vdW-DF-C09 gives TiBaP$_2$ in R$\bar{3}$m (keeping the BaZrP$_2$ lattice) a lowest optical-branch frequency at the BZ center (negative for an imaginary mode) of 94.77 1/cm.
PET-MAD-S 1.6 (machine-learned potential) predicts that ordered Na$_{0.5}$Li$_{0.5}$SnI$_3$ in R3 has a lowest optical-branch frequency at the BZ center (negative for an imaginary mode) of 36.56 1/cm.
r2SCAN gives GaScMgO$_4$ in Imma a lowest optical-branch frequency at the BZ center (negative for an imaginary mode) of 151.6 1/cm, a directionally averaged lattice thermal conductivity κ$_L$ at 300 K of 28.96 W/mK and a direction-averaged lattice contribution to the thermal conductivity at 300 K with every element isotopically pure of 29.26 W/mK.
PBEsol predicts that GeSi$_5$ in I$\bar{4}$m2 (under 3 GPa) has a lowest optical-branch frequency at the BZ center (negative for an imaginary mode) of 101.1 1/cm, a directionally averaged lattice thermal conductivity κ$_L$ at 300 K of 53.89 W/mK, a basal-plane (⊥ c) lattice thermal conductivity at T = 300 K of 58.04 W/mK and a direction-averaged lattice contribution to the thermal conductivity at 300 K with every element isotopically pure of 58.78 W/mK.
EAM (force field) gives AgPd$_2$W in P4/mmm (-0.75% equibiaxial strain in (001)) a lowest optical-branch frequency at the BZ center (negative for an imaginary mode) of 68.44 1/cm.
HSE06 predicts that AlAg$_4$ in Immm (under 10 GPa) has a lowest optical-branch frequency at the BZ center (negative for an imaginary mode) of 66.48 1/cm.
MACE-MPA-0 (machine-learned potential) predicts that Pt5Cd in C2/m has a lowest optical-branch frequency at the BZ center (negative for an imaginary mode) of 67.87 1/cm.
PBEsol gives Cd$_7$S$_2$Se$_2$Te$_3$ in R3m a lowest optical-branch frequency at the BZ center (negative for an imaginary mode) of 16.78 1/cm.
EAM (force field) gives C11b PdZr$_2$ (shear strain of +4.5% between the [110] and [001] directions) a lowest optical-branch frequency at the BZ center (negative for an imaginary mode) of 136.0 1/cm.
PET-OMAD-S (machine-learned potential) gives ordered Zn$_{0.5}$Cd$_{0.25}$Hg$_{0.25}$S$_{0.75}$Se$_{0.25}$ in Pm a lowest optical-branch frequency at the BZ center (negative for an imaginary mode) of 26.96 1/cm.
r2SCAN predicts that Al$_4$Co$_5$Ge in P4/mmm (under uniaxial strain of +1% in the [001] direction) has a lowest optical-branch frequency at the BZ center (negative for an imaginary mode) of 92.24 1/cm.
r2SCAN gives Ga$_3$In$_2$NAs$_4$ in R3m a lowest optical-branch frequency at the BZ center (negative for an imaginary mode) of 36.89 1/cm.
SevenNet-0 (machine-learned potential) predicts that ordered Pt$_3$In$_{0.5}$Al$_{0.5}$ in P4/mmm has a lowest optical-branch frequency at the BZ center (negative for an imaginary mode) of 51.86 1/cm.
PBEsol gives Al$_3$ZnTi$_2$ in P6$_3$/mmc a lowest optical-branch frequency at the BZ center (negative for an imaginary mode) of 86.45 1/cm, a phonon-limited in-plane resistivity ρ$_{ab}$ at 300 K of 48.63 μΩ cm, a c-axis electron-phonon resistivity at 300 K of 31.77 μΩ cm, an electron-phonon coupling constant λ of 0.213 and an electronic mean free path at T = 300 K of 5.798 nm.
r2SCAN predicts that Cu$_2$AgSbTe$_4$ in I$\bar{4}$2m has a lowest optical-branch frequency at the BZ center (negative for an imaginary mode) of 38.28 1/cm.
r2SCAN gives Ag2CdZn3AlGaS8 in P1 a lowest optical-branch frequency at the BZ center (negative for an imaginary mode) of 42.41 1/cm, a mean clamped-ion dielectric constant of 5.531 and a polarization-averaged long-wavelength refractive index of 2.352.